Calculated properties

tetragonal BaZnPF in P4/nmm, #129 by DFT-r2SCAN => energy above hull 0.0 meV/atom, cohesive energy 4.05 eV/atom, density 5.15 g/cm³
rhombohedral SrNi3(CO3)4 in R32, #155 by r²SCAN+U => effective density of valence states at 300 K 8.1e+19 per cm³, distance to the next valence band of its spin 0.11 eV, distance to the valence top of the other spin 0.21 eV
Ba2SnS3 in C2/c by DFT-PBEsol => mean electronic relative permittivity 6.904, long-wavelength refractive index (mean over directions) 2.628
orthorhombic MgHf2O5 in Cmc21, #36, neutral H_i center, 32 atoms per supercell by DFT-PBEsol => calculated widest gap near the Fermi level 3.401 eV, calculated gap between filled and empty levels 0.173 eV
tetragonal BeGa2S4 in I-42m, #121 by DFT-r2SCAN => volume 19.3 Å³/atom
monoclinic C9H9ClO3 in P21, #4 by r²SCAN+rVV10 => mean electron mass 9.90 m_e
tetragonal Ag12In3Sn in P4/mmm, #123 by DFT-r2SCAN => volume 18.5 Å³/atom
orthorhombic GaSbTe in Pnma, #62 by DFT-r2SCAN => density 5.31 g/cm³, energy above competing phases -9 meV/atom, cohesive energy 2.86 eV/atom
orthorhombic BaLa2In2S7 in Pbam, #55 by DFT-r2SCAN => mean electron mass 0.28 m_e
starkeyite (MgSO4·4H2O) by r²SCAN+rVV10 => electron density of states mass 0.51 m_e, effective density of conduction states at 300 K 9.3e+18 per cm³, distance to the next conduction band 0.75 eV, hole mass 22 m_e, hole density of states mass 15 m_e, effective density of valence states at 300 K 1.5e+21 per cm³
tetragonal SrLa4 in I4/mmm, #139 by DFT-PBEsol => density of states within about 0.4 eV of the Fermi level 1.556 states/eV per atom
rhombohedral K2TlDyI6 in R3, #146 by r²SCAN+rVV10 => mean electron mass 0.97 m_e